Calculated properties

## Ag2GaAlTe4 (I-4), electrons
r2SCAN+SOC results
maximum power factor divided by relaxation time at 300 K with a Seebeck coefficient magnitude of at least 100 μV/K: 1.7 ×10¹⁰ W/(m K² s)
maximum power factor divided by relaxation time at 600 K with a Seebeck coefficient magnitude of at least 100 μV/K: 14 ×10¹⁰ W/(m K² s)

## CuCd2InS4 (I-42m), holes
r2SCAN+SOC results
remark: The undoped crystal's own electrons and holes change the coefficient by 10 μV/K or more up to 10¹⁸ per cm³ at 600 K and up to 10¹⁹ at 900 K, and the second set's often at heavier doping and lower temperature too. Those values, of which some even have their sign reversed, hang on the gap, and on giving electrons and holes the same relaxation time. r2SCAN usually makes a gap too narrow. HSE06 gives these bands a gap of 1.47 eV
maximum power factor per unit relaxation time (PF/τ) at 300 K: 16 ×10¹⁰ W/(m K² s)
maximum power factor per unit relaxation time (PF/τ) at 600 K: 38 ×10¹⁰ W/(m K² s)
maximum power factor per unit relaxation time (PF/τ) at 900 K: 48 ×10¹⁰ W/(m K² s)

## GeS (germanium monosulfide) (P4/nmm), holes
HSE06+SOC results
maximum power factor divided by relaxation time at 300 K with a Seebeck coefficient magnitude of at least 100 μV/K: 13 ×10¹⁰ W/(m K² s)

## ZrTe5 (zirconium pentatelluride) (Cmcm), conduction electrons
HSE06+SOC results
maximum power factor per unit relaxation time (PF/τ) at 600 K: 110 ×10¹⁰ W/(m K² s)
maximum power factor per unit relaxation time (PF/τ) at 900 K: 160 ×10¹⁰ W/(m K² s)

## Ba3(AsO4)2 (barium orthoarsenate) (R-3m), holes
r2SCAN+SOC results
maximum power factor per unit relaxation time (PF/τ) at 300 K: 12 ×10¹⁰ W/(m K² s)
maximum power factor per unit relaxation time (PF/τ) at 600 K: 16 ×10¹⁰ W/(m K² s)
maximum power factor per unit relaxation time (PF/τ) at 900 K: 15 ×10¹⁰ W/(m K² s)

## Ta2O5 (Pmmn), electrons
r2SCAN+SOC results
maximum power factor per unit relaxation time (PF/τ) at 300 K: 12 ×10¹⁰ W/(m K² s)
maximum power factor per unit relaxation time (PF/τ) at 600 K: 34 ×10¹⁰ W/(m K² s)
maximum power factor per unit relaxation time (PF/τ) at 900 K: 60 ×10¹⁰ W/(m K² s)

## CsS3 (P-1), holes
HSE06+SOC results
maximum power factor per unit relaxation time (PF/τ) at 300 K: 5.9 ×10¹⁰ W/(m K² s)
maximum power factor per unit relaxation time (PF/τ) at 600 K: 6.7 ×10¹⁰ W/(m K² s)

## AgCu2PS4 (Pmn21), holes
HSE06+SOC results
maximum power factor per unit relaxation time (PF/τ) at 300 K: 5.7 ×10¹⁰ W/(m K² s)
maximum power factor per unit relaxation time (PF/τ) at 600 K: 20 ×10¹⁰ W/(m K² s)
maximum power factor per unit relaxation time (PF/τ) at 900 K: 34 ×10¹⁰ W/(m K² s)

## BiAlBr6 (P-1), holes
r2SCAN+SOC results
maximum power factor per unit relaxation time (PF/τ) at 300 K: 4.9 ×10¹⁰ W/(m K² s)
maximum power factor per unit relaxation time (PF/τ) at 600 K: 5.6 ×10¹⁰ W/(m K² s)

## KAgF4 (potassium tetrafluoroargentate(III)) (I4/mcm), holes
r2SCAN+SOC results
remark: The holes are so heavy that they may hop rather than move in bands, which the calculation assumes
maximum power factor per unit relaxation time (PF/τ) at 300 K: 15 ×10¹⁰ W/(m K² s)
maximum power factor per unit relaxation time (PF/τ) at 600 K: 19 ×10¹⁰ W/(m K² s)
maximum power factor per unit relaxation time (PF/τ) at 900 K: 17 ×10¹⁰ W/(m K² s)

## Ag6MgF8 (R-3), holes
HSE06+SOC results
remark: The holes are so heavy that they may hop rather than move in bands, which the calculation assumes
maximum power factor per unit relaxation time (PF/τ) at 300 K: 4.8 ×10¹⁰ W/(m K² s)
maximum power factor per unit relaxation time (PF/τ) at 600 K: 4.7 ×10¹⁰ W/(m K² s)
maximum power factor per unit relaxation time (PF/τ) at 900 K: 4.5 ×10¹⁰ W/(m K² s)

## beta-HgS (F-43m), electrons
r2SCAN+SOC results
remark: The undoped crystal's own electrons and holes change the coefficient by 10 μV/K or more up to 10¹⁸ per cm³ at 300 K, up to 10¹⁹ at 600 K and up to 10¹⁹ at 900 K, and the second set's often at heavier doping and lower temperature too. Those values hang on the gap, and on giving electrons and holes the same relaxation time. r2SCAN usually makes a gap too narrow. HSE06 gives these bands a gap of 0.37 eV
maximum power factor per unit relaxation time (PF/τ) at 300 K: 0.78 ×10¹⁰ W/(m K² s)
maximum power factor per unit relaxation time (PF/τ) at 600 K: 2.2 ×10¹⁰ W/(m K² s)
maximum power factor per unit relaxation time (PF/τ) at 900 K: 4.7 ×10¹⁰ W/(m K² s)

## jadeite (NaAlSi2O6), conduction electrons
HSE06+SOC results
maximum power factor per unit relaxation time (PF/τ) at 300 K: 2.7 ×10¹⁰ W/(m K² s)
maximum power factor per unit relaxation time (PF/τ) at 600 K: 7.7 ×10¹⁰ W/(m K² s)
maximum power factor per unit relaxation time (PF/τ) at 900 K: 14 ×10¹⁰ W/(m K² s)

## strontium dicarbide-II, holes
r2SCAN+SOC results
maximum power factor per unit relaxation time (PF/τ) at 300 K: 18 ×10¹⁰ W/(m K² s)
maximum power factor per unit relaxation time (PF/τ) at 600 K: 28 ×10¹⁰ W/(m K² s)
maximum power factor per unit relaxation time (PF/τ) at 900 K: 28 ×10¹⁰ W/(m K² s)

## laitakarite (Bi4Se3), holes
r2SCAN+SOC results
remark: The undoped crystal's own electrons and holes change the coefficient by 10 μV/K or more up to 10²⁰ per cm³ at 300 K, up to 10²⁰ at 600 K and up to 10²¹ at 900 K, and the second set's often at heavier doping and lower temperature too. Those values, of which some even have their sign reversed, hang on the overlap, and on giving electrons and holes the same relaxation time. r2SCAN can close a real gap. HSE06 gives these bands no gap
maximum power factor per unit relaxation time (PF/τ) at 600 K: 6.4 ×10¹⁰ W/(m K² s)
maximum power factor per unit relaxation time (PF/τ) at 900 K: 6.2 ×10¹⁰ W/(m K² s)

## Sr3Sn2O7 (I4/mmm), holes
HSE06+SOC results
maximum power factor per unit relaxation time (PF/τ) at 300 K: 8.3 ×10¹⁰ W/(m K² s)
maximum power factor per unit relaxation time (PF/τ) at 600 K: 21 ×10¹⁰ W/(m K² s)
maximum power factor per unit relaxation time (PF/τ) at 900 K: 31 ×10¹⁰ W/(m K² s)

## SrCuScSe2S (Cmcm), holes
HSE06+SOC results
maximum power factor divided by relaxation time at 300 K with a Seebeck coefficient magnitude of at least 100 μV/K: 4.3 ×10¹⁰ W/(m K² s)
maximum power factor divided by relaxation time at 600 K with a Seebeck coefficient magnitude of at least 100 μV/K: 17 ×10¹⁰ W/(m K² s)

## γ-yttrium pyrosilicate, holes
r2SCAN+SOC results
maximum power factor per unit relaxation time (PF/τ) at 300 K: 11 ×10¹⁰ W/(m K² s)
maximum power factor per unit relaxation time (PF/τ) at 600 K: 18 ×10¹⁰ W/(m K² s)
maximum power factor per unit relaxation time (PF/τ) at 900 K: 19 ×10¹⁰ W/(m K² s)

## Y3Mg2Sb3O14 (R-3m), holes
r2SCAN+SOC results
maximum power factor per unit relaxation time (PF/τ) at 300 K: 31 ×10¹⁰ W/(m K² s)
maximum power factor per unit relaxation time (PF/τ) at 600 K: 40 ×10¹⁰ W/(m K² s)
maximum power factor per unit relaxation time (PF/τ) at 900 K: 40 ×10¹⁰ W/(m K² s)

## Al2O3 (aluminum oxide) (Pbcn), holes
HSE06+SOC results
maximum power factor per unit relaxation time (PF/τ) at 300 K: 8.9 ×10¹⁰ W/(m K² s)
maximum power factor per unit relaxation time (PF/τ) at 600 K: 25 ×10¹⁰ W/(m K² s)
maximum power factor per unit relaxation time (PF/τ) at 900 K: 33 ×10¹⁰ W/(m K² s)

## SrCa3S4 (Cmmm), holes
r2SCAN+SOC results
maximum power factor per unit relaxation time (PF/τ) at 300 K: 9.5 ×10¹⁰ W/(m K² s)
maximum power factor per unit relaxation time (PF/τ) at 600 K: 31 ×10¹⁰ W/(m K² s)
maximum power factor per unit relaxation time (PF/τ) at 900 K: 53 ×10¹⁰ W/(m K² s)

## GaAl3N4 (Cm), conduction electrons
r2SCAN+SOC results
maximum power factor per unit relaxation time (PF/τ) at 300 K: 2.2 ×10¹⁰ W/(m K² s)
maximum power factor per unit relaxation time (PF/τ) at 600 K: 6.0 ×10¹⁰ W/(m K² s)
maximum power factor per unit relaxation time (PF/τ) at 900 K: 11 ×10¹⁰ W/(m K² s)

## K2PdCl4 (potassium tetrachloropalladate) (P4/mmm), conduction electrons
r2SCAN+SOC results
maximum power factor per unit relaxation time (PF/τ) at 300 K: 8.5 ×10¹⁰ W/(m K² s)
maximum power factor per unit relaxation time (PF/τ) at 600 K: 21 ×10¹⁰ W/(m K² s)
maximum power factor per unit relaxation time (PF/τ) at 900 K: 28 ×10¹⁰ W/(m K² s)

## Ca2MgBi2 (Cmc21), electrons
HSE06+SOC results
maximum power factor per unit relaxation time (PF/τ) at 300 K: 4.0 ×10¹⁰ W/(m K² s)

## C10H16Ag2I4N4 (P-1), holes
r2SCAN+SOC results
maximum power factor per unit relaxation time (PF/τ) at 300 K: 5.6 ×10¹⁰ W/(m K² s)
maximum power factor per unit relaxation time (PF/τ) at 600 K: 7.4 ×10¹⁰ W/(m K² s)
maximum power factor per unit relaxation time (PF/τ) at 900 K: 7.3 ×10¹⁰ W/(m K² s)

## BaSrZnP2 (Cmc21), conduction electrons
r2SCAN+SOC results
remark: The undoped crystal's own electrons and holes change the coefficient by 10 μV/K or more up to 10¹⁸ per cm³ at 900 K, and the second set's often at heavier doping and lower temperature too. Those values hang on the gap, and on giving electrons and holes the same relaxation time. r2SCAN usually makes a gap too narrow. HSE06 gives these bands a gap of 1.28 eV
maximum power factor per unit relaxation time (PF/τ) at 300 K: 4.0 ×10¹⁰ W/(m K² s)
maximum power factor per unit relaxation time (PF/τ) at 600 K: 12 ×10¹⁰ W/(m K² s)
maximum power factor per unit relaxation time (PF/τ) at 900 K: 21 ×10¹⁰ W/(m K² s)

## Ge(SeO3)2 (P21/c), electrons
HSE06+SOC results
maximum power factor per unit relaxation time (PF/τ) at 300 K: 4.4 ×10¹⁰ W/(m K² s)
maximum power factor per unit relaxation time (PF/τ) at 600 K: 12 ×10¹⁰ W/(m K² s)
maximum power factor per unit relaxation time (PF/τ) at 900 K: 22 ×10¹⁰ W/(m K² s)

## Hf2ZrPt4Sb4 (I-42m), conduction electrons
r2SCAN+SOC results
remark: The undoped crystal's own electrons and holes change the coefficient by 10 μV/K or more up to 10¹⁸ per cm³ at 900 K, and the second set's often at heavier doping and lower temperature too. Those values hang on the gap, and on giving electrons and holes the same relaxation time. HSE06 gives these bands a gap of 1.33 eV
maximum power factor per unit relaxation time (PF/τ) at 300 K: 17 ×10¹⁰ W/(m K² s)
maximum power factor per unit relaxation time (PF/τ) at 600 K: 46 ×10¹⁰ W/(m K² s)
maximum power factor per unit relaxation time (PF/τ) at 900 K: 69 ×10¹⁰ W/(m K² s)

## LiCaGaN2 (P21/c), conduction electrons
r2SCAN+SOC results
maximum power factor divided by relaxation time at 300 K with a Seebeck coefficient magnitude of at least 100 μV/K: 2.2 ×10¹⁰ W/(m K² s)
maximum power factor divided by relaxation time at 600 K with a Seebeck coefficient magnitude of at least 100 μV/K: 33 ×10¹⁰ W/(m K² s)

## Ga2Te2S (Imm2), electrons
HSE06+SOC results
maximum power factor per unit relaxation time (PF/τ) at 300 K: 18 ×10¹⁰ W/(m K² s)
maximum power factor per unit relaxation time (PF/τ) at 600 K: 57 ×10¹⁰ W/(m K² s)
maximum power factor per unit relaxation time (PF/τ) at 900 K: 100 ×10¹⁰ W/(m K² s)

## KYS2 (R-3m), conduction electrons
r2SCAN+SOC results
maximum power factor per unit relaxation time (PF/τ) at 300 K: 13 ×10¹⁰ W/(m K² s)
maximum power factor per unit relaxation time (PF/τ) at 600 K: 35 ×10¹⁰ W/(m K² s)
maximum power factor per unit relaxation time (PF/τ) at 900 K: 63 ×10¹⁰ W/(m K² s)

## Ba2Bi2O2S3 (C2/m), conduction electrons
r2SCAN+SOC results
maximum power factor per unit relaxation time (PF/τ) at 300 K: 18 ×10¹⁰ W/(m K² s)
maximum power factor per unit relaxation time (PF/τ) at 600 K: 29 ×10¹⁰ W/(m K² s)
maximum power factor per unit relaxation time (PF/τ) at 900 K: 35 ×10¹⁰ W/(m K² s)